DFT results

According to r2SCAN+rVV10, NiO₂F₂ [P1̄] has a unit-cell volume (Z = 2) of 107.6 Å³.

According to PBEsol, LaTlSe₂ [P6₃/mmc] has a unit-cell volume (Z = 2) of 246.8 Å³.